Computed values

[Meep, on r2SCAN with the gap of HSE06] Sn₃WO₆ (C2/c): wire-grid polarization extinction ratio (PER) at 193 nm = 38.2 dB, TM transmittance of the wire grid at 193 nm = 28 %